DFT results

1. monazite neodymium phosphate: r2SCAN V<sub>zz</sub>(P) -1.03 ×10²¹ V/m², η of the EFG at P 0.47
2. Fm-3m TiN(100) on F-43m CdSe(100): r2SCAN+rVV10 (remark: this method failed a lab check: work of separation) W<sub>sep</sub> 0.84 J/m^2